Calculated properties

DFT-PBEsol predicts that Zr2Nb2Zn [I4/mmm] has a unit cell volume of 185.9 Å³, a number of atoms in the cell of 10 and a volume per atom of 18.59 Å³.